formula & symmetry & method & result \\
\hline
AlB2-type chromium diboride & P6/mmm & PET-OMat-S (machine-learned potential) & unit cell volume 22.67 Å³; number of formula units Z 1 \\
BaNiSi2O6 & I4/mmm & r2SCAN+U & unit cell volume (Z = 4) 544.8 Å³; volume per atom 13.62 Å³ \\
La2BeGeO6 & Fm-3m & r2SCAN & unit cell volume (Z = 4) 426.4 Å³ \\
BaAgAuF12 & Pmm2 & HSE06+D3 & unit cell volume 260.9 Å³; number of formula units Z 1 \\
KIrSe$_2$ & R$\bar{3}$m & HSE06 & unit cell volume (hexagonal axes, Z = 3) 274.4 Å³ \\
Ba32Ga12O & P1 & r2SCAN+rVV10 & unit cell volume (Z = 1) 1858 Å³ \\
YB$_3$O$_6$ (yttrium metaborate) & Ibam & PBE & unit cell volume (40 atoms) 401.2 Å³ \\
Sm$_2$Ir$_3$Ge$_5$ & Ibam & r2SCAN & unit cell volume (Z = 4) 731.2 Å³ \\
LaBiFe2O6 & R3 & PBE & unit cell volume (hexagonal axes, 30 atoms) 376.9 Å³ \\
Dy$_4$PbSb$_3$ & Pm$\bar{3}$m & r2SCAN & unit cell volume 239.0 Å³; number of atoms in the cell 8; volume per atom 29.88 Å³ \\
TaN & P-62m & PBEsol & unit cell volume 67.45 Å³; number of formula units Z 3 \\
Li$_5$Fe$_2$Si$_2$O$_9$ & C2/m & r2SCAN+U & unit cell volume 284.0 Å³; number of atoms in the cell 36 \\